Calculated properties

Within r²SCAN, orthorhombic CuGa4PtSc2 (Amm2, #38) is found to have a field gradient Vzz (Cu) of 2.01 ×10²¹ V/m², a field gradient's asymmetry (Cu) of 0.14, a quadrupole coupling size (Cu) of 10.7 MHz and a highest NQR line (Cu) of 5.36 MHz.
tetragonal Ga3In5Sr2 (P-4m2, #115) was studied in r²SCAN, where its field gradient Vzz (Sr) equals 1.52 ×10²¹ V/m², its field gradient's asymmetry (Sr) equals 0.00, its quadrupole coupling size (Sr) equals 11.2 MHz and its highest NQR line (Sr) equals 1.87 MHz.
monoclinic Br8CoFe2 (C2/m, #12) was studied in r2SCAN+U+rVV10, where its field gradient Vzz (Co) equals -7.91 ×10²¹ V/m², its field gradient's asymmetry (Co) equals 0.84, its quadrupole coupling size (Co) equals 80.3 MHz, its highest NQR line (Co) equals 15.9 MHz, its field gradient Vzz (Fe) equals -4.03 ×10²¹ V/m² and its field gradient's asymmetry (Fe) equals 0.72.
tetragonal BaP2Pd4Sn (P4/mmm, #123) was studied in r²SCAN, where its field gradient Vzz (P) equals -2.21 ×10²¹ V/m² and its field gradient's asymmetry (P) equals 0.00.
Ba2Pt6BSb (R-3m) was studied in r²SCAN, where its field gradient Vzz (Ba) equals -2.76 ×10²¹ V/m², its field gradient's asymmetry (Ba) equals 0.00, its quadrupole coupling size (Ba) equals 15.8 MHz, its highest NQR line (Ba) equals 7.88 MHz and its field gradient's asymmetry (B) equals 0.00.
Within r2SCAN+rVV10, Ba3ScP3 (P21/c) is found to have a field gradient Vzz (Sc) of 2.65 ×10²¹ V/m², a field gradient's asymmetry (Sc) of 0.36, a quadrupole coupling size (Sc) of 14.1 MHz and a highest NQR line (Sc) of 2.98 MHz.
monoclinic CeK2Se3 (C2/m, #12) was studied in r2SCAN+rVV10, where its field gradient Vzz (Ce) equals 2.05 ×10²¹ V/m² and its field gradient's asymmetry (Ce) equals 0.37.
Within r2SCAN+U, tetragonal MnMoNbO6 (P42nm, #102) is found to have a field gradient Vzz (Mn) of -4.54 ×10²¹ V/m², a field gradient's asymmetry (Mn) of 0.51, a quadrupole coupling size (Mn) of 36.3 MHz, a highest NQR line (Mn) of 10.4 MHz, a field gradient Vzz (Nb) of -10.9 ×10²¹ V/m² and a field gradient's asymmetry (Nb) of 0.79.
grossite calcium dialuminate was studied in r²SCAN, where its field gradient Vzz (Ca) equals 3.41 ×10²¹ V/m², its field gradient's asymmetry (Ca) equals 0.95, its quadrupole coupling size (Ca) equals 3.36 MHz and its highest NQR line (Ca) equals 0.651 MHz.
tetragonal EuK2O12P4 (I-4, #82) was studied in r²SCAN, where its field gradient Vzz (K) equals -2.18 ×10²¹ V/m², its field gradient's asymmetry (K) equals 0.16, its quadrupole coupling size (K) equals 3.18 MHz, its highest NQR line (K) equals 1.60 MHz, its field gradient Vzz (Eu) equals 0.60 ×10²¹ V/m² and its field gradient's asymmetry (Eu) equals 0.00.
monoclinic La6Ru2Sn (C2/m, #12) was studied in r²SCAN, where its field gradient Vzz (Ru) equals 11.4 ×10²¹ V/m², its field gradient's asymmetry (Ru) equals 0.33, its quadrupole coupling size (Ru) equals 127 MHz, its highest NQR line (Ru) equals 37.3 MHz, its field gradient Vzz (Sn) equals -4.63 ×10²¹ V/m² and its field gradient's asymmetry (Sn) equals 0.49.
La3YGe2C (Immm) was studied in r²SCAN, where its field gradient Vzz (Y) equals -24.5 ×10²¹ V/m², its field gradient's asymmetry (Y) equals 0.03, its field gradient Vzz (Ge) equals -5.76 ×10²¹ V/m², its field gradient's asymmetry (Ge) equals 0.42, its quadrupole coupling size (Ge) equals 27.3 MHz and its highest NQR line (Ge) equals 4.48 MHz.